Computed values

* ordered Mg0.75Zn0.25Ga (Immm), (100)-oriented surface, 7.5-Å-thick slab: HSE06 work function 3.4 eV
* cesium aluminum titanium oxide (CsAlTiO4) (Imm2): r2SCAN mean electron effective mass 26.00 electron masses
* Sc5Pd2Pt5 (C2/m): r2SCAN interband ε2 (0.5 eV) 123, interband ε2 (0.75 eV) 60, interband ε2 (1 eV) 33, interband ε2 (1.25 eV) 22, interband ε2 (1.5 eV) 18, interband ε2 (2 eV) 13
* Si7C (P-43m): r2SCAN volume 17 Å³ per atom
* rubidium gold plutonium selenide (Rb2Au2PuSe4) (C2/m): r2SCAN+rVV10 states at Fermi level with spin-orbit coupling 0.38 per eV per atom
* Hf3Ge2P (Immm): r2SCAN formation energy -0.9 eV per atom
* HgMg2S2Te (I-4m2): HSE06 calculated smallest direct gap 1.962 eV
* In2Al5As4P3 (R3m): PBEsol lowest optical phonon at the zone centre (negative if imaginary) 32.96 cm⁻¹
* amorphous Si–H (73 at.% Si and 27 at.% H, mass density 1.958 g cm⁻³): r2SCAN+rVV10 (remark: a learned potential made the glass; this method failed its lab check; its conductivities tend to be low) Allen-Feldman thermal conductivity at 300 K 0.513 W/(m K), thermal diffusivity at 300 K 0.318 mm²/s
* Mg(OH)2 on InSe: r2SCAN+rVV10 with HSE06 band edges electron barrier from the lower sheet into the upper 3.10 eV
* C5H8LiNO4 (P212121): r2SCAN+rVV10 nearest neighbours (O–H) 0.98 Å, nearest neighbours (N–H) 1.02 Å, nearest neighbours (C–H) 1.09 Å, nearest neighbours (C–O) 1.25 Å, nearest neighbours (Li–O) 1.87 Å
* MnZnP2O7 (P-1): r2SCAN+U mean electron effective mass 0.49 electron masses